First-principles data

## HfTi2MoO8 (Cmmm)
DFT (PBEsol) results
remark: another spin order may be lower
magnetic moment per formula unit: 1.99 μB